Calculated properties

compound & theory & unit-cell volume (Z = 4) [Å³] \\
\hline
B3 BeS & GGA-PBEsol & 113.4 \\